We ran r²SCAN on Ga2GeTa5 (#140) and found that its stiffness coefficient c11 is 391 GPa, its stiffness coefficient c12 is 103 GPa, its stiffness coefficient c13 is 136 GPa, its stiffness coefficient c33 is 321 GPa, its stiffness coefficient c44 is 122 GPa and its stiffness coefficient c66 is 119 GPa.
When MoNb2Ti6 (#164) is calculated with r²SCAN, the Im ε_inter at ħω = 0.5 eV is 131, the Im ε_inter at ħω = 0.75 eV is 54, the Im ε_inter at ħω = 1 eV is 33, the Im ε_inter at ħω = 1.25 eV is 27, the Im ε_inter at ħω = 1.5 eV is 22 and the Im ε_inter at ħω = 2 eV is 17.
We ran r2SCAN+U on CdMn2O6Ti (#146) and found that its spin splitting between the valence band edges is 1.47 eV and its energy of the other spin channel's band edge above the conduction band minimum is 1.13 eV.
When Na15O20W4 (#2) is calculated with r2SCAN+U, the heat of formation is -2.10 eV atom⁻¹.
We ran r²SCAN on CoGa2Nb6 (#189) and found that its CIE L* is 80, its CIELAB a* is 0.00, its colour coordinate b* is 3 and its C*ab is 3.
Measurements on unstrained InP (F-43m) find a band gap of 1.35 eV (300 K). We ran HSE on InP ((110)-plane biaxial strain: +1%) and found that its theoretical Eg is 1.21 eV.
When NaBaP3O9·3H2O (#2) is calculated with r²SCAN, the n(Ba 5p) per atom summed over filled states is 6.0, the occupied Ba 5p band center relative to the valence band maximum is -9.20 eV, the n(H 1s) per atom summed over filled states is 0.4, the occupied H 1s band center relative to the valence band maximum is -6.10 eV, the n(P 3p) per atom summed over filled states is 1.2 and the occupied P 3p band center relative to the valence band maximum is -5.09 eV.
When Ni2Ru3 (R-3m) is calculated with TM, the electronic density of states near the Fermi level (within about 0.2 eV) is 1.452 states/eV per atom.
When La5Sn11 (#71) is calculated with r²SCAN, the width of the hyperbolic region is 0.00 eV and the average interband dielectric loss factor ε″ over the 800–2500 nm band is 41.
When Fe3NiPd4 (#139) is calculated with GGA-PBEsol, the C44 is 116.7 GPa, the VRH Poisson's ratio is 0.306, the speed of sound (longitudinal, polycrystalline) is 5.528 km/s, the polycrystalline shear wave velocity is 2.922 km/s and the Debye temperature from elastic constants is 412.9 K.
When the CaF2(111)–Cu(001) interface is calculated with r2SCAN+rVV10, the separation between the metal and substrate slabs is 2.37 Å.
When La on Ca's site in SrCa8As6 (R-3) (site 6c at 0 0 0.33, in the growth that favours it most) is calculated with r2SCAN+rVV10 with HSE06 band edges (remark: further charges may be stable), the defect formation enthalpy with the Fermi energy at midgap is 0.16 eV.
We ran r2SCAN+rVV10 on BaSb2Sn4 (#166) and found that its plasma frequency ωp is 4.09 eV, its Fermi velocity vF (rms) is 7.69 ×10⁵ m/s, its bulk resistivity × electron mean free path is 24.0 ×10⁻¹⁶ Ω m², its smallest principal plasma frequency is 2.81 eV, its highest plasma frequency ωp in any direction is 4.60 eV and its resistivity × MFP along the best axis is 19.1 ×10⁻¹⁶ Ω m².
We ran r²SCAN on BBaO4Y (#11) and found that its stiffness coefficient c11 is 122 GPa, its stiffness coefficient c12 is 47.7 GPa, its stiffness coefficient c13 is 53.5 GPa, its stiffness coefficient c22 is 159 GPa, its stiffness coefficient c23 is 77.5 GPa and its stiffness coefficient c33 is 223 GPa.
We ran DD-RSH-CAM on O vacancy in α-MoO3 (Pnma) (site 4c at 0.23 0.25 0.03) (remark: further charges may be stable) and found that its PL FWHM (300 K, hole capture, initial charge +1) is 0.65 eV.
We ran HSE06+SOC on holes in andalusite-type Al2GeO5 and found that its Seebeck coefficient at 600 K and a carrier concentration of 1e+18 cm⁻³ is 747 uV/K, its Seebeck coefficient at 600 K and a carrier concentration of 1e+19 cm⁻³ is 548 uV/K, its Seebeck coefficient at 600 K and a carrier concentration of 1e+20 cm⁻³ is 351 uV/K and its Seebeck coefficient at 600 K and a carrier concentration of 1e+21 cm⁻³ is 162 uV/K.
We ran N12 on AgPbSeF (P4/nmm) and found that its wavenumber of the lowest-lying optical phonon at the Brillouin zone centre (negative if imaginary) is 38.90 cm^-1, its orientationally averaged electronic relative permittivity εr,∞ is 9.988 and its isotropically averaged refractive index n(λ → ∞) is 3.160.
We ran r2SCAN+U on CrF6InV (#149) and found that its max. phonon frequency is 561 cm^-1, its highest zone-centre LO frequency is 555 cm^-1, its phonon band center is 267 cm^-1, its Debye temperature from the mean phonon frequency is 512 K, its maximum phonon gap is 44 cm^-1 and its phonon zero-point energy EZP is 49.6 meV/atom.
When ScInAl2N4 (P2/m) (at 4 GPa) is calculated with HSE06+BSE, the index of refraction at 589 nm (excitons included) is 2.664.
We ran r2SCAN shifted to the HSE06 gap on LiCa2PuO6 (P21/c) and found that its direct absorption onset at α = 1 μm⁻¹ is 3.50 eV, its theoretical absorption threshold measured from the band-gap energy is 0.34 eV, its direct absorption onset at α = 10 μm⁻¹ is 3.67 eV, its 589 nm absorption coefficient due to k-conserving transitions is 0.00 per μm and its photovoltaic efficiency limit of a 0.5 μm film from direct optical transitions is 1.3 %.
We ran r²SCAN on AgBaGe2 (#63) and found that its electric field gradient Vzz at Ge is -4.01 ×10²¹ V/m², its EFG asymmetry (Ge) is 0.92, its modulus of the germanium nuclear quadrupole coupling e²Qq/h is 19.0 MHz and its max. NQR freq. (Ge) is 2.94 MHz.
When AlBa2GeP (#11) (temperature: 300 K) is calculated with r2SCAN+rVV10, the κL along a in a single 100 nm grain is 0.89 W m⁻¹ K⁻¹, the lattice thermal conductivity κL of an individual 100 nm crystallite along the b axis is 2.8 W m⁻¹ K⁻¹ and the c-axis lattice thermal conductivity of a single 100 nm grain is 0.99 W m⁻¹ K⁻¹.
When Ca3MnO4 (Pmmm) is calculated with r2SCAN+U, the electric field gradient Vzz at Mn is 1.83 ×10²¹ V/m², the EFG asymmetry (Mn) is 0.61, the modulus of the manganese nuclear quadrupole coupling e²Qq/h is 14.6 MHz and the max. NQR freq. (Mn) is 4.12 MHz.
We ran r2SCAN+U and HSE06 on FeMg2NbO6 (#146) and found that its max. longitudinal piezo coefficient e is 1.93 C/m², its longitudinal d_max is 12.7 pC/N, its highest piezoelectric d constant for shear deformation is 25.3 pC/N, its magnitude of the hydrostatic piezoelectric coefficient dh is 4.6 pC/N, its longitudinal piezoelectric g constant maximised over direction is 59.1 mV m/N and its largest squared thickness coupling factor is 7.3 %.
We ran HSE06+D3 on Au2Ga2Se3S (Pm) and found that its mean atomic volume is 25.1 Å³ per atom.
We ran GGA-PBEsol on PoSn(110) (#216) (7.6 Å thick film) and found that its surface electron affinity is 4.05 eV.
When Ag2LaMg3 (#191) is calculated with r²SCAN, the modulus of the magnesium nuclear quadrupole coupling e²Qq/h is 3.54 MHz, the max. NQR freq. (Mg) is 1.02 MHz, the electric field gradient Vzz at Ag is -3.21 ×10²¹ V/m² and the EFG asymmetry (Ag) is 0.00.
When AgAlSn (#216) (keeping the PtAlSn lattice) is calculated with r²SCAN, the wavenumber of the lowest-lying optical phonon at the Brillouin zone centre (negative if imaginary) is 182.6 cm^-1, the electron-phonon coupling parameter is 0.577 and the electronic MFP λe (T = 300 K) is 9.128 nm.
When O4TiZr (#13) is calculated with r²SCAN, the average Zr Bader charge is 2.71 e, the average Ti Bader charge is 2.34 e and the average O Bader charge is -1.26 e.
We ran r2SCAN+rVV10 on the ScN(001)–La(111) interface and found that its separation between the metal and substrate slabs is 2.59 Å.
When the (210) surface of LiIn5S8 (F-43m) is calculated with r²SCAN, the γ_surf is 0.47 J m⁻².
We ran r²SCAN on K5Eu2Si4O13F (P21/m) and found that its me*[010] is 15 m_0.